DFT results

AgSbO(SeO₃)₂ (Cmcm) by r2SCAN+rVV10 -> effective mass of electrons in the layer plane 1.4 m_e, electron density-of-states effective mass 2.0 m_e, effective density of states in the conduction band at 300 K 7.3e+19 cm⁻³, energy offset of the second conduction band from the first 0.00 eV, hole mass 4.9 m_e, hole eff. mass (in-plane) 5.5 m_e